Simulation summary

Crystal & Method & Remark & Cahill-Pohl minimum thermal conductivity at room temperature [W/m·K] & Cahill–Pohl κ$_{min}$(T → ∞) [W/m·K] & Longitudinal wave velocity [km/s] & Transverse sound velocity [km/s] \\
\hline
amorphous Hf$_{0.49}$Si$_{0.26}$La$_{0.25}$O$_{1.88}$ & r²SCAN+rVV10 & a learned potential made the glass & 0.85 & 0.93 & 4.66 & 2.40 \\
amorphous Ge23Si6Se71 & r²SCAN+rVV10 & a learned potential made the glass; its conductivities tend to be high & 0.24 & 0.24 & 2.08 & 1.13 \\
amorphous Al$_{0.4}$Mg$_{0.31}$Si$_{0.29}$O$_{1.49}$ & r²SCAN+rVV10 & a learned potential made the glass & 1.3 & 1.6 & 7.11 & 3.83 \\
amorphous silicon yttrium aluminum oxynitride (Y/(Si+Y+Al) = 0.21, Al/(Si+Y+Al) = 0.07, N/(N+O) = 0.5) & r²SCAN+rVV10 & a learned potential made the glass & 1.3 & 1.7 & 7.48 & 4.21 \\
amorphous Se$_{0.51}$As$_{0.22}$Ge$_{0.21}$S$_{0.06}$ & r²SCAN+rVV10 & a learned potential made the glass; its conductivities tend to be high & 0.28 & 0.29 & 2.36 & 1.27 \\
amorphous Hf$_{0.8}$Y$_{0.11}$Mg$_{0.09}$O$_{1.86}$ & r²SCAN+rVV10 & a learned potential made the glass & 0.88 & 0.97 & 4.61 & 2.41 \\
amorphous Ti$_{0.62}$Ge$_{0.27}$Zr$_{0.11}$O$_{2}$ & r²SCAN+rVV10 & a learned potential made the glass & 1.1 & 1.4 & 6.10 & 3.27 \\
amorphous Si$_{0.51}$La$_{0.34}$B$_{0.15}$O$_{1.75}$ & r²SCAN+rVV10 & a learned potential made the glass & 0.87 & 0.96 & 4.88 & 2.53 \\
amorphous B-Si-N (23 at.% Si and 19 at.% N, balance B, density 2.611 g/cm³) & r²SCAN+rVV10 & a learned potential made the glass & 1.7 & 2.8 & 10.6 & 6.30 \\
amorphous As$_{0.35}$Sb$_{0.31}$Se$_{0.21}$Te$_{0.13}$ & r²SCAN+rVV10 & a learned potential made the glass; its conductivities tend to be high & 0.28 & 0.29 & 2.38 & 1.30 \\
amorphous boron-nitrogen-hydrogen (40 at.% B, 29 at.% N and 31 at.% H, density 2.009 g/cm³) & r²SCAN+rVV10 & a learned potential made the glass & 1.9 & 3.1 & 9.74 & 5.50 \\
amorphous In$_{0.51}$Ge$_{0.26}$Si$_{0.23}$O$_{1.75}$ & r²SCAN+rVV10 & a learned potential made the glass & 0.87 & 0.96 & 4.77 & 2.42 \\
amorphous Al$_{0.34}$Sn$_{0.32}$In$_{0.2}$Ga$_{0.14}$O$_{1.66}$ & r²SCAN+rVV10 & a learned potential made the glass & 1.1 & 1.2 & 5.71 & 2.99 \\
amorphous Si$_{0.46}$Te$_{0.31}$S$_{0.23}$ & r²SCAN+rVV10 & a learned potential made the glass; its conductivities tend to be high & 0.39 & 0.40 & 3.21 & 1.83 \\
amorphous Sn$_{0.56}$Zn$_{0.44}$O$_{x}$ & r²SCAN+rVV10 & a learned potential made the glass & 0.99 & 1.1 & 5.36 & 2.72 \\
amorphous Si88Al12 oxynitride with 37% N & r²SCAN+rVV10 & a learned potential made the glass & 1.4 & 1.8 & 7.82 & 4.57 \\
amorphous Se$_{0.61}$Ge$_{0.25}$As$_{0.14}$ & r²SCAN+rVV10 & a learned potential made the glass; its conductivities tend to be high & 0.27 & 0.27 & 2.23 & 1.23 \\
amorphous As33S39Se28 & r²SCAN+rVV10 & a learned potential made the glass; its conductivities tend to be high & 0.28 & 0.28 & 2.27 & 1.19 \\
amorphous SiO$_{2}$-PbO (molar ratio 43.1:56.9) & r²SCAN+rVV10 & a learned potential made the glass & 0.48 & 0.50 & 2.83 & 1.53 \\
amorphous Al71Ti29 oxide & r²SCAN+rVV10 & a learned potential made the glass & 1.4 & 1.8 & 7.72 & 4.19 \\
amorphous Hf$_{0.49}$Ta$_{0.23}$Mg$_{0.17}$Al$_{0.11}$O$_{1.89}$ & r²SCAN+rVV10 & a learned potential made the glass & 0.93 & 1.0 & 4.74 & 2.54 \\
amorphous silicon oxynitride (N/(N+O) = 0.37) & r²SCAN+rVV10 & a learned potential made the glass & 1.3 & 1.7 & 7.67 & 4.50 \\
amorphous Hf69Ta31 oxide & r²SCAN+rVV10 & a learned potential made the glass & 0.90 & 0.99 & 4.71 & 2.41 \\
amorphous Si36H27B21N16 at 2.011 g/cm³ & r²SCAN+rVV10 & a learned potential made the glass & 1.3 & 1.6 & 7.37 & 4.21 \\
amorphous Hf65Al27Si8 oxide & r²SCAN+rVV10 & a learned potential made the glass & 0.99 & 1.1 & 5.14 & 2.70 \\
amorphous As$_{0.31}$Se$_{0.29}$Te$_{0.23}$Ge$_{0.17}$ & r²SCAN+rVV10 & a learned potential made the glass; its conductivities tend to be high & 0.26 & 0.27 & 2.26 & 1.22 \\
amorphous SiO$_{2}$-Na$_{2}$O (molar ratio 67.5:32.5) & r²SCAN+rVV10 & a learned potential made the glass & 0.90 & 1.0 & 4.95 & 2.84 \\
amorphous aluminum silicon strontium hafnium oxynitride (Si/(Al+Si+Sr+Hf) = 0.28, Sr/(Al+Si+Sr+Hf) = 0.2, Hf/(Al+Si+Sr+Hf) = 0.14, N/(N+O) = 0.22) & r²SCAN+rVV10 & a learned potential made the glass & 0.99 & 1.1 & 5.54 & 3.00 \\
amorphous Nb$_{0.43}$Ta$_{0.3}$Ti$_{0.27}$O$_{2.37}$ & r²SCAN+rVV10 & a learned potential made the glass & 0.83 & 0.91 & 4.49 & 2.46 \\
amorphous Ta$_{0.84}$La$_{0.16}$O$_{2.34}$ & r²SCAN+rVV10 & a learned potential made the glass & 0.71 & 0.75 & 3.79 & 2.08 \\
amorphous Si$_{0.5}$Mg$_{0.27}$Y$_{0.23}$O$_{1.61}$ & r²SCAN+rVV10 & a learned potential made the glass & 1.1 & 1.4 & 6.31 & 3.39 \\
amorphous Si$_{0.9}$B$_{0.1}$O$_{1.95}$ & r²SCAN+rVV10 & a learned potential made the glass & 0.99 & 1.1 & 5.62 & 3.33 \\